First-principles data

Crystal  Space group  Case  Theory  Remark  Result
La2YScO6  P-6m2  -  r²SCAN+D3(BJ)  -  me* 0.56 m0
(010)-oriented orthorhombic La2InSi2 surface  Pbam, #55  outermost layer La, subsurface Si  DFT-r2SCAN  -  vacuum work function 2.65 eV
cubic ordered Ba0.75Sr0.25Cl2  Pm-3m, #221  -  PET-MAD-S 1.6 (machine-learned potential)  -  orientation-averaged phonon thermal conductivity at 300 K 1.912 W/mK; isotopically pure lattice thermal conductivity κ_pure at 300 K, averaged over x, y and z 1.924 W/mK
tetragonal PdGaAl  I4mm, #107  -  DFT-r2SCAN  -  electric field gradient (EFG) Vzz at palladium nuclei -4.67 ×10²¹ V/m²; Pd-site field-gradient asymmetry parameter 0.00; abs(CQ) for Pd 74.5 MHz; Pd NQR frequency ν_NQR (highest line) 22.3 MHz; electric field gradient (EFG) Vzz at gallium nuclei -5.39 ×10²¹ V/m²; Ga-site field-gradient asymmetry parameter 0.00
tetragonal CuTiGe  I4/mmm, #139  -  DFT-r2SCAN  -  ab-plane electron-phonon resistivity at 300 K 11.79 μΩ·cm; phonon-limited resistivity along the c axis at 300 K 16.90 μΩ·cm; dimensionless electron–phonon coupling λel-ph 0.158; conduction-electron mean free path at 300 K 13.81 nm
β-Li3PO4  -  vacant O site (Va_{O}), site 2a at 0 0.82 0.83  DFT-HSE06  further charges may be stable  double donor level (+2/+1) above Ev 2.67 eV; double donor level (+2/+1) below Ec 5.35 eV; donor level (+1/0) above Ev 2.68 eV; donor level (+1/0) below Ec 5.33 eV
monoclinic CaTiOsO6  C2, #5  -  r²SCAN shifted to the HSE06 gap  -  refractive index extrapolated to infinite wavelength 2.56; high-frequency dielectric constant 6.54; refractive index n (λ = 589 nm) 2.26; Δn (long-wavelength limit) 0.550; Δn at 589 nm 0.703; energy at which direct absorption first reaches 1 per micrometre 1.51 eV
VPt12Sn3  P4/mmm  -  DFT-r2SCAN  -  mean atoms-in-molecules (AIM) basin volume for V 9.2 Å3; mean atoms-in-molecules (AIM) basin volume for Pt 17.1 Å3; mean atoms-in-molecules (AIM) basin volume for Sn 13.5 Å3
rhombohedral YRh2IrGa4  R-3m, #166  -  DFT-r2SCAN  -  average volume per atom 16.4 Å^3/atom
orthorhombic V2CoRh3  Cmmm, #65  -  DFT-r2SCAN  -  formation energy per atom -0.34 eV atom⁻¹
monoclinic SrAgScTe3  C2/m, #12  -  r²SCAN with spin–orbit coupling  -  r2SCAN band gap with spin-orbit coupling 0.33 eV
tetragonal BaNiAl6  P4/mmm, #123  -  DFT-r2SCAN  -  unscreened Drude plasma frequency ħω_p 4.56 eV; lowest unscreened intraband plasma energy over electric-field directions 3.35 eV; energy of the lowest-lying plasmon 12.74 eV; solar energy absorption of an opaque layer 42 %; T_vis of a 10 nm film 21 %; hyperbolic window width 0.00 eV
orthorhombic Ga4BiAs3  Amm2, #38  -  r²SCAN with spin–orbit coupling  The undoped crystal's own electrons and holes change the coefficient by 10 μV/K or more up to 10¹⁹ per cm³ at 300 K, up to 10²⁰ at 600 K and up to 10²⁰ at 900 K, and the second set's often at heavier doping and lower temperature too. Those values, of which some even have their sign reversed, hang on the overlap, and on giving electrons and holes the same relaxation time. r2SCAN can close a real gap. HSE06 gives these bands a gap of 0.04 eV  intrinsic σ/τ at 300 K 2.1 ×10¹⁸ per Ω m s; intrinsic σ/τ at 600 K 4.7 ×10¹⁸ per Ω m s; intrinsic σ/τ at 900 K 8.3 ×10¹⁸ per Ω m s
rhombohedral NiPtF6  R-3, #148  +0.75% biaxial strain in the (10-10) plane  r²SCAN+rVV10  -  largest local magnetic moment (spin contribution) 1.733 Bohr magnetons; ΔE vs. the undeformed cell 0.423 meV per atom; mean biaxial stress (tension positive) 0.793 GPa
tetragonal Fr2CrI4  I4/mmm, #139  -  r²SCAN+U+rVV10  -  shortest Cr–I bond length 2.83 Å; shortest Fr–I bond length 3.88 Å
Ag6ZnGa2  C2/m  -  DFT-r2SCAN  -  occupation n_4p per Ga atom 2.6; barycentre of the filled part of the Ga 4p band referenced to the Fermi energy -3.70 eV